| formula | symmetry | system | method | wire grid polarizer contrast ratio at 365 nm [dB] | WGP transmittance at 365 nm [%] |
|---|---|---|---|---|---|
| Sc3Ru2Au | P-3m1 | - | Meep, on r²SCAN | 39.0 | 63 |
| BiRhHf | Pnma | - | Meep, on r²SCAN | 33.6 | 65 |
| Bi<sub>3</sub>Ga<sub>8</sub>Sb<sub>5</sub> | Pm | - | Meep, on r²SCAN+rVV10 | 39.8 | 64 |
| VNbP<sub>4</sub> | Cm | - | Meep, on r²SCAN | 57.0 | 56 |
| AlMnSi | Fdd2 | gap: HSE06, wavelength: 365, period: 100, width: 30, height: 100 | Meep, on r²SCAN+rVV10 with the gap of HSE06 | 35.1 | 71 |
| Ir<sub>4</sub>OsNiTa<sub>3</sub>Y<sub>3</sub>Sb<sub>6</sub> | Pmm2 | - | Meep, on r²SCAN with the gap of HSE06 | 54.4 | 59 |